DFT results

LuRu₂Ga₂B (P4/mmm, tetragonal) by SevenNet-l3i5 (machine-learned potential) -> unit cell volume 92.73 Å³, number of atoms in the cell 6
L12-ordered CuAu₃ by EAM (force field) -> unit-cell volume 62.84 Å³, number of atoms in the cell 4, volume per atom 15.71 Å³
TaAl₂O₄ (Imma, orthorhombic) by GGA-PBEsol -> unit-cell volume (Z = 4) 284.8 Å³
SnGeTe₂ (Pnma, orthorhombic) by r2SCAN+rVV10 -> unit cell volume (16 atoms) 538.1 Å³, volume per atom 33.63 Å³
wurtzite GaSb (P6₃mc, hexagonal) by r2SCAN+D4 -> unit cell volume (Z = 2) 113.7 Å³, volume per atom 28.43 Å³
RbAuBr4 (P21/c) by r²SCAN -> cell volume V (12 atoms) 415.4 Å³
Co₂PtNi₃ (P3m1, trigonal) by WC -> unit cell volume (6 atoms) 69.46 Å³
Sn₃Pb₅O₁₂ (P1, triclinic) by r2SCAN+rVV10 -> unit-cell volume 292.8 Å³, number of formula units Z 1
V3Pd2 (I4/mmm) by PET-MAD-S 1.6 (machine-learned potential) -> conventional cell volume (10 atoms) 139.1 Å³
FePd (R3̄m, rhombohedral) by MACE-MPA-0 (machine-learned potential) -> unit cell volume (hexagonal axes) 84.51 Å³, number of atoms in the cell 6, volume per atom 14.09 Å³
α-ZrSi by r²SCAN -> cell volume V 141.3 Å³, number of atoms in the cell 8
BaSnGe₄ (P6/mmm, hexagonal) by r²SCAN -> unit cell volume 146.5 Å³, number of formula units Z 1, volume per atom 24.42 Å³